Computed values

ZrRhPdGa [F-43m] / r²SCAN / wavelength (dip in reflectance): 740 nm / reflectance (dip in reflectance): 38 %
cubic CaPt4Bi intermetallic [F-43m] / r²SCAN / wavelength (dip in reflectance): 560 nm / reflectance (dip in reflectance): 44 %
rhombohedral ThPu2C2 (thorium plutonium carbide) [R-3m] / r²SCAN / wavelength (dip in reflectance): 450 nm / reflectance (dip in reflectance): 37 %
Fe3Co [Cmcm] / r²SCAN / wavelength (dip in reflectance): 410 nm / reflectance (dip in reflectance): 51 %
hexagonal Hf4GaC2Sb [P-6m2] / r²SCAN / wavelength (dip in reflectance): 400 nm / reflectance (dip in reflectance): 38 %
rhombohedral PdVS2 (palladium vanadium sulfide) [R3m] / r²SCAN / wavelength (dip in reflectance): 510 nm / reflectance (dip in reflectance): 41 %
VPd3 [Pm-3m] / r²SCAN / wavelength (dip in reflectance): 440 nm / reflectance (dip in reflectance): 55 %
tetragonal CaFe2Si2B [P4/mmm] / r²SCAN / wavelength (dip in reflectance): 470 nm / reflectance (dip in reflectance): 39 %
tetragonal Ti3Ga4 intermetallic [I4/mmm] / r²SCAN / wavelength (dip in reflectance): 740 nm / reflectance (dip in reflectance): 46 %
cubic ZrRuRhGa intermetallic [F-43m] / r²SCAN / wavelength (dip in reflectance): 460 nm / reflectance (dip in reflectance): 40 %
orthorhombic AcAsO [Cmcm] / r²SCAN / wavelength (dip in reflectance): 550 nm / reflectance (dip in reflectance): 14 %
rhombohedral Sc2MgZn16 intermetallic [R3m] / r²SCAN / wavelength (dip in reflectance): 630 nm / reflectance (dip in reflectance): 58 %
hexagonal Sc6RuBi2 intermetallic [P-62m] / r²SCAN / wavelength (dip in reflectance): 600 nm / reflectance (dip in reflectance): 36 %
WO2 [P42/mnm] / r2SCAN+U / wavelength (dip in reflectance): 410 nm / reflectance (dip in reflectance): 9 %
tetragonal CaPdAl5 intermetallic [P4/mmm] / r²SCAN / wavelength (dip in reflectance): 430 nm / reflectance (dip in reflectance): 55 %
YSc2Zr3N6 [C2/m] / r²SCAN / wavelength (dip in reflectance): 490 nm / reflectance (dip in reflectance): 2 %